Computed values

formula & space group & functional & result & observed \\
\hline
orthorhombic NbO$_5$P & Pna2$_1$ & r2SCAN meta-GGA & n (E ∥ a) 1.914; index of refraction for b-polarized light 1.948; n (E ∥ c) 2.023 & - \\
tetragonal AlAg$_2$SbTe$_4$ & I$\bar{4}$ & r2SCAN meta-GGA & ordinary refractive index 3.290; n (E ∥ c) 3.333 & - \\
NaBe4SbO7 & P63mc & r2SCAN meta-GGA & ordinary refractive index 1.767; n (E ∥ c) 1.764 & refractive index = 1.772 (swedenborgite, single crystal, at 589 nm, in the basal plane), refractive index = 1.7658 (swedenborgite, single crystal, at 687 nm, along c) \\
C6H12Cl2GeSe2 & Cmc21 & r2SCAN meta-GGA & n (E ∥ a) 2.197; index of refraction for b-polarized light 1.733; n (E ∥ c) 1.795 & - \\
tetragonal InGeNbO$_6$ & P4$_2$nm & r2SCAN meta-GGA & ordinary refractive index 2.172; n (E ∥ c) 2.261 & - \\